Compound; Symmetry; Case; Theory; Remark; Result
L12 Pd3Sn; -; -; PET-OMAD-S (machine-learned potential); -; lowest optical phonon frequency at Γ (imaginary shown as negative) 114.2 1/cm
K3Tl3NiF8; R-3m; -; r2SCAN+U; -; CBM effective mass 1.20 mₑ
ZrTi2In4; I4/mmm, No. 139; -; r2SCAN; -; "electron occupation of the 5p subshell per indium atom 2.3; band center ε_5p − E_F of occupied In states -3.10 eV"
MnNi9Cu2; P4/mmm, No. 123; -; r2SCAN; -; "m(Mn) 3.51 μB; m(Cu) 0.03 μB"
SrGa2Se4 (strontium selenogallate); I422, No. 97; -; r2SCAN+D4; -; ε(0) 10
Sc3CAs; Cmcm; (100) surface, 3.5 Å film; HSE06; doubtful: it includes the strain energy of another functional's geometry; surface formation energy 1.4 J m⁻²
C17H18Br2N2O; C2/c, No. 15; -; r2SCAN+rVV10; -; "O-site V_zz -17.3 ×10²¹ V/m²; EFG asymmetry (O) 0.08; unsigned quadrupole coupling constant (QCC) of O 10.7 MHz; highest nuclear quadrupole resonance frequency of oxygen 3.21 MHz; N-site V_zz -11.0 ×10²¹ V/m²; EFG asymmetry (N) 0.05"
Ag2HgGeS4; I-42m; temperature: 900, bands: hse06, carriers: holes, doping: 19; AMSET without the carriers' screening of phonons (r2SCAN's bands fitted to HSE06's, with spin-orbit coupling); -; "μ_h (AMSET, 900 K) 2 cm²/Vs; hole drift mobility along the second-best axis at T = 900 K from AMSET 2 cm²/Vs; fraction of hole scattering due to polar phonons in the pure crystal at 900 K 91 %; hole POP scattering rate at 900 K (undoped crystal) 503.1 per ps; AMSET carrier mobility at a p-type doping level of 10¹⁹ cm⁻³ and T = 900 K 2 cm²/Vs; AMSET electrical conductivity at 900 K for a hole concentration of 10¹⁹ cm⁻³ 4 S/cm"